DFT results

cubic BeHg$_{3}$S$_{4}$ (P-43m); DFT-PBEsol; hole eff. mass (directional harmonic avg.): 0.877 m_e
tetragonal FePtSnO$_{6}$ (P4$_{2}$nm); DFT-HSE06; computed smallest valence-to-conduction band separation at the same k-point: 0.94 eV
monoclinic Ag$_{2}$MnP$_{2}$S$_{6}$ (C2/c); r²SCAN+rVV10 shifted to the HSE06 gap; E$_{onset}$ (direct absorption, α = 1/μm): 3.47 eV; computed absorption onset relative to the band gap: 0.21 eV; E$_{onset}$ (direct absorption, α = 10/μm): 3.93 eV; direct-transition absorption coefficient α(589 nm): 0.00 per μm; maximum theoretical PV efficiency for a 0.5-micrometer-thick absorber (direct absorption only): 1.5 %
CaSc4O6 (C2/m); DFT-r2SCAN; incompressibility: 169 GPa
CrB-type ScGa, neutral V$_\text{Sc}$ center, Sc-rich limit; DFT-r2SCAN; formation enthalpy: 3.29 eV
Au6Sn5 (C2/c); DFT-r2SCAN; transport spin polarization (negative if minority spins dominate): 0.00 %; smallest principal value of the plasma frequency tensor: 4.33 eV; largest principal value of the plasma frequency tensor: 4.70 eV; resistivity–mean free path product: 18.1 10⁻¹⁶ Ω m²; ρλ along the best axis: 17.5 10⁻¹⁶ Ω m²; product of bulk resistivity and mean free path along the least favourable axis: 18.9 10⁻¹⁶ Ω m²
tetragonal In$_{2}$SnTe$_{4}$ (I-4), n-type carriers; r²SCAN+SOC (remark: The undoped crystal's own electrons and holes change the coefficient by 10 μV/K or more up to 10¹⁸ per cm³ at 600 K and up to 10¹⁹ at 900 K, and the second set's often at heavier doping and lower temperature too. Those values hang on the gap, and on giving electrons and holes the same relaxation time. r2SCAN usually makes a gap too narrow. HSE06 gives these bands a gap of 0.66 eV); Seebeck coefficient at room temperature and a carrier concentration of 1e+18 cm⁻³: -352 μV/K; Seebeck coefficient at room temperature and a carrier concentration of 1e+19 cm⁻³: -165 μV/K; Seebeck coefficient at room temperature and a carrier concentration of 1e+20 cm⁻³: -46 μV/K
TeO3 (C2/m); r²SCAN+rVV10; mean Bader charge on tellurium atoms: 3.38 e; mean Bader charge on oxygen atoms: -1.13 e
Mg3ZnZr4Bi4 (I4mm); PET-OMat-S (machine-learned potential); volume per atom: 24.7 Å3/atom
Ca2Nb2O7 (Cmc21), electrons; HSE06+SOC; Seebeck coefficient at 600 K and a carrier concentration of 1e+18 cm⁻³: -705 μV/K; Seebeck coefficient at 600 K and a carrier concentration of 1e+19 cm⁻³: -507 μV/K; Seebeck coefficient at 600 K and a carrier concentration of 1e+20 cm⁻³: -310 μV/K; Seebeck coefficient at 600 K and a carrier concentration of 1e+21 cm⁻³: -123 μV/K
orthorhombic Zn$_{3}$Se$_{2}$S (Cmc2$_{1}$); DFT-r2SCAN; ε$_{∞}$ (r2SCAN): 5.99
monoclinic C$_{6}$H$_{2}$BrF$_{3}$ (Pc); r²SCAN+rVV10; V$_{zz}$(Br): 83.1 ×10²¹ V/m²; Br-site field-gradient asymmetry parameter: 0.07; magnitude of the Br quadrupole coupling constant: 621 MHz; highest Br NQR frequency: 310 MHz
monoclinic Sr$_{3}$B$_{6}$O$_{11}$F$_{2}$ (P2$_{1}$), n-type carriers; r²SCAN+SOC; Seebeck coefficient at 600 K and a carrier concentration of 1e+18 cm⁻³: -522 μV/K; Seebeck coefficient at 600 K and a carrier concentration of 1e+19 cm⁻³: -325 μV/K; Seebeck coefficient at 600 K and a carrier concentration of 1e+20 cm⁻³: -146 μV/K
monoclinic MnCl$_{2}$·2H$_{2}$O (C2/m); r²SCAN+U+rVV10 and HSE06 (remark: has imaginary modes); ω$_{LO}$,max: 3663 1/cm
hexagonal Hf$_{3}$AuCu$_{2}$Zn$_{3}$ (P-62m); DFT-PBEsol; min. optical phonon freq. at Γ (imag. as negative): 89.38 1/cm
ordered Hf$_{0.5}$Zr$_{0.5}$O$_{2}$ (Cmmm), Ge$_\text{Zr}$ center, growth conditions most conducive to defect formation; r²SCAN with HSE06 band edges; formation energy at the VBM for charge state +2: 0.41 eV; formation energy at the VBM for charge state +1: 0.17 eV; formation energy at the VBM for charge state 0: 0.90 eV; formation energy at the VBM for charge state -1: 5.21 eV; formation energy at the VBM for charge state -2: 8.69 eV